| formula | symmetry | functional | E_form [eV per atom] | lab value |
|---|---|---|---|---|
| orthorhombic AsH2KO4 | - | r2SCAN+rVV10 | -1.50 | AsH2KO4 (I-42d): formation enthalpy = -271.5 kcal/mol (298 K) |
| monoclinic ordered K0.5Na0.5RhO2 | P2/m | r²SCAN | -1.28 | - |
| Li2Sn2Ge | P4/mbm | r²SCAN | -0.06 | - |
| rhombohedral Cr3Si2V3 | R32 | GGA-PBEsol | -0.52 | - |
| tetragonal C2Sr | I4/mmm | PET-OMAD-S (machine-learned potential) | 0.09 | formation enthalpy = -18 kcal/mol (298 K) |
| monoclinic CaCl2O4 | C2/m | r2SCAN+rVV10 | -0.95 | CaCl2O4 (phase not stated): formation enthalpy = -162.1 kcal/mol, or -1.004 eV/atom (298 K) |
| alpha-Cr2O4Sr | - | r2SCAN+U | -2.66 | - |
| rhombohedral Co2Cs2O5 | R-3c | r²SCAN | -1.35 | - |